We ran DFT (r2SCAN) on Ge on Si's site next to Mg on Si's site in alpha-quartz SiO2 (P3221) (remark: the host may rearrange around Mg_Si(0)) and found that its binding energy Eb for Ge_{Si}× + Mg_{Si}× ⇌ (Ge_{Si}–Mg_{Si})× (positive means attraction) is -0.02 eV.
We ran hybrid DFT (HSE06) on a substitutional P dopant neighboring a F interstitial defect in diamond-cubic germanium (Fd3̄m, cubic) and found that its binding energy Eb for Fermi energy at the valence band edge (positive means attraction) is 0.18 eV, its binding energy Eb for Fermi energy at mid-gap (positive means attraction) is 0.42 eV, its binding energy Eb for Fermi energy at the conduction band edge (positive means attraction) is 0.42 eV and its binding energy Eb for neutral defects (positive means attraction) is 1.17 eV.